Calculated properties

VTaCoSi2 [I-4m2] by r²SCAN (remark: doubtful) -> cell volume 153.1 Å³, number of atoms in the cell 10
La4H9 [I4/mmm] by r2SCAN+rVV10 -> unit-cell volume 355.2 Å³, number of atoms in the cell 26
Y6SbAs3P2 [C2/m] by r²SCAN -> cell volume 599.0 Å³, number of formula units Z 2
CrTiMoN3 [P3m1] by PET-OMat-S (machine-learned potential) -> cell volume 113.9 Å³, number of atoms in the cell 12
YCu4Al2 [I4/mmm] by GGA-PBEsol -> unit cell volume 203.1 Å³, number of atoms in the cell 14
α-AlF3 [R-3c] by r²SCAN -> unit cell volume (hexagonal axes, Z = 6) 258.0 Å³
Pd6AuLi [P4/mmm] by r²SCAN -> unit cell volume 119.2 Å³, number of atoms in the cell 8, volume per atom 14.89 Å³
ReFeCo [P3m1] by WC -> volume of the conventional unit cell 36.68 Å³, number of atoms in the cell 3, volume per atom 12.23 Å³
antiperovskite La3InN [Pm-3m] by SevenNet-l3i5 (machine-learned potential) -> conventional cell volume (5 atoms) 136.0 Å³, volume per atom 27.20 Å³
MgIn2GeO6 [P-6m2] by PET-OMat-S (machine-learned potential) -> unit cell volume 123.1 Å³, number of formula units Z 1
Hf2NbInC [P4/mmm] by GGA-PBEsol -> unit cell volume (5 atoms) 86.27 Å³
Li4RaSb2 [R-3m] by PBEsol+SOC -> volume of the unit cell (hexagonal axes) 523.7 Å³, number of formula units Z 3